DFT results

When monoclinic intermetallic Sr3IrSn3 [C2/m] is calculated with r²SCAN, the states at Fermi level with spin-orbit coupling is 0.52 per eV per atom.